With r²SCAN, we obtain for MgMn2As2 [Cm] a unit cell volume (Z = 2) of 200.8 Å³ and a volume per atom of 20.08 Å³.

With MACE-MPA-0 (machine-learned potential), we obtain for SnGeSi2O8 [P1] a unit-cell volume of 212.4 Å³ and a number of formula units Z of 1.

Calculations on Ag1 Pd1 V2 [No. 123] with HSEsol yield a volume of the unit cell (4 atoms) of 55.79 Å³.

Calculations on Ag2 F6 Li1 [No. 7] with r²SCAN yield a unit cell volume of 236.2 Å³ and a number of formula units Z of 2.

With r²SCAN, we obtain for Ac2 Cd1 O4 [No. 69] a unit cell volume of 472.8 Å³ and a number of atoms in the cell of 28.

With r2SCAN+rVV10, we obtain for Na1 Te3 W3 [No. 12] a cell volume V (28 atoms) of 734.2 Å³.

With BEEF-vdW, we obtain for Ag2 Hf1 Mg1 Se4 [No. 82] a unit cell volume of 457.6 Å³, a number of atoms in the cell of 16 and a volume per atom of 28.60 Å³.

With r²SCAN, we obtain for Al3 B19 N16 [No. 164] a unit cell volume of 768.4 Å³, a number of atoms in the cell of 76 and a volume per atom of 10.11 Å³.

Calculations on Ga3 N2 P1 [No. 156] with PET-OMat-S (machine-learned potential) yield a conventional cell volume (Z = 2) of 173.3 Å³.

Calculations on SnGe2O6 [C222] with MACE-MPA-0 (machine-learned potential) yield a volume of the conventional unit cell of 337.4 Å³ and a number of atoms in the cell of 18.

With SG4, we obtain for Al2 As1 In4 P1 Sb4 [No. 5] a volume of the conventional unit cell of 713.1 Å³, a number of formula units Z of 2 and a volume per atom of 29.71 Å³.

Calculations on H1 Se1 Tl1 [No. 11] with r²SCAN yield a cell volume of 582.5 Å³ and a number of formula units Z of 8.

Calculations on B1 N1 Ni1 Y1 [No. 129] with r²SCAN yield a unit cell volume of 90.72 Å³, a number of formula units Z of 2 and a volume per atom of 11.34 Å³.

Calculations on Hg1 Pb4 Se5 [No. 166] with HSE06 yield a conventional cell volume (hexagonal axes, Z = 3) of 841.1 Å³.

With r2SCAN+U, we obtain for Cu1 Na1 O2 [No. 63] a cell volume V of 206.1 Å³, a number of atoms in the cell of 16 and a volume per atom of 12.88 Å³.

Calculations on Hg1 Ti3 [No. 221] with PET-OMAD-S (machine-learned potential) yield a volume of the conventional unit cell (4 atoms) of 67.68 Å³.